Calculated properties

compound  symmetry  theory  remark  magnetic moment [μB/formula unit]
Mg3Sc2Al8Te8S10  R-3m  r²SCAN  -  0.00
Hf3VN4  P4/mmm  GGA-PBEsol  another spin order may be lower  1.09
cadmium diarsenide  I4122  r2SCAN+D4  -  0.00
aluminum orthovanadate  P3121  r2SCAN+rVV10  -  0.00
NiAs-type CrTe  P63/mmc  GGA-PBE  -  3.42
MoNi2Pt5  Pbam  r²SCAN  -  0.00
MnTeS2  R-3m  r²SCAN  another spin order may be lower  4.25
RbBiSe2  R-3m  GGA-PBE  -  0.00
Ti4Ta9V5Ge6C12  Cm  r²SCAN  -  0.00
aluminum antimonide  -  LDA  -  0.00
Ir2ZnSi  Fm-3m  r²SCAN  -  0.00
CoFeSb  P4/nmm  LDA  another spin order may be lower  3.56